Crystal & Space group & System & Theory & Remark & Result & lab value \\
\hline
cubic SrCu3Sn4O12 & Im-3 & 600 K & r2SCAN meta-GGA & - & lattice thermal conductivity 6.2 W/(m K); isotopically pure lattice thermal conductivity 6.7 W/(m K); lattice thermal conductivity in 100 nm grains 4.6 W/(m K); lattice thermal diffusivity 1.8 mm²/s; isochoric heat capacity 3.39 MJ/(m³ K); heat capacity weighted anharmonic linewidth percent of frequency 2.4 & - \\
orthorhombic CoAsS & Pmn2_1 & 600 K & r2SCAN meta-GGA & - & lattice thermal conductivity (a) 20 W/(m K); lattice thermal conductivity (b) 16 W/(m K); lattice thermal conductivity (c) 18 W/(m K) & - \\
monoclinic CaAsP & Pm & 600 K & r2SCAN meta-GGA & - & lattice thermal conductivity 2.1 W/(m K); isotopically pure lattice thermal conductivity 2.1 W/(m K); lattice thermal conductivity in 100 nm grains 1.7 W/(m K); lattice thermal diffusivity 1.1 mm²/s; isochoric heat capacity 1.87 MJ/(m³ K); heat capacity weighted anharmonic linewidth percent of frequency 3.8 & - \\
InGa4Sb5 & R3m & at 300 K & r2SCAN+rVV10 & - & lattice thermal conductivity (a) 17 W/(m K); lattice thermal conductivity (b) 17 W/(m K); lattice thermal conductivity (c) 11 W/(m K) & Ga0.8In0.2Sb (alloy, F-43m): thermal conductivity = 0.068 W/(cm K) (polycrystal, 300 K) \\
monoclinic Ca2LaInSe4 & P2/m & 600 K & r2SCAN+rVV10 & These force constants put the top of the spectrum at 230 cm⁻¹, where frozen waves give 243, so the fit is doubtful & lattice thermal conductivity 0.99 W/(m K); isotopically pure lattice thermal conductivity 1.0 W/(m K); lattice thermal conductivity in 100 nm grains 0.88 W/(m K); lattice thermal diffusivity 0.68 mm²/s; isochoric heat capacity 1.46 MJ/(m³ K); heat capacity weighted anharmonic linewidth percent of frequency 5.6 & - \\
monoclinic PtGeS3 & C2/m & 300 K & r2SCAN+rVV10 & - & lattice thermal conductivity (a) 1.6 W/(m K); lattice thermal conductivity (b) 55 W/(m K); lattice thermal conductivity (c) 1.9 W/(m K) & - \\
Ca2MnAs2 & Ibam & at 300 K & r2SCAN meta-GGA & - & lattice thermal conductivity (a) 3.2 W/(m K); lattice thermal conductivity (b) 2.5 W/(m K); lattice thermal conductivity (c) 4.2 W/(m K) & - \\
monoclinic InCrF4 & C2/c & 300 K & r2SCAN+U & - & lattice thermal conductivity (a) 0.83 W/(m K); lattice thermal conductivity (b) 1.8 W/(m K); lattice thermal conductivity (c) 2.2 W/(m K) & - \\
double perovskite K2NaAlH6 & - & 300 K & r2SCAN meta-GGA & - & lattice thermal conductivity 4.9 W/(m K); isotopically pure lattice thermal conductivity 4.9 W/(m K); lattice thermal conductivity in 100 nm grains 3.7 W/(m K); lattice thermal diffusivity 2.8 mm²/s; isochoric heat capacity 1.77 MJ/(m³ K); heat capacity weighted anharmonic linewidth percent of frequency 3.0 & - \\
β-ZrNBr & - & 300 K & r2SCAN+rVV10 & - & lattice thermal conductivity (a) 19 W/(m K); lattice thermal conductivity (b) 19 W/(m K); lattice thermal conductivity (c) 1.7 W/(m K) & - \\
orthorhombic CrThS3 & Pnma & 300 K & r2SCAN meta-GGA & - & lattice thermal conductivity (a) 1.4 W/(m K); lattice thermal conductivity (b) 1.9 W/(m K); lattice thermal conductivity (c) 1.3 W/(m K) & - \\
pre-perovskite PbTiO3 & I4/m & at 300 K & r2SCAN meta-GGA & - & lattice thermal conductivity (a) 1.1 W/(m K); lattice thermal conductivity (b) 1.1 W/(m K); lattice thermal conductivity (c) 3.0 W/(m K) & PbTiO3 (P4mm): thermal conductivity = 2 W/(m K) (single crystal) \\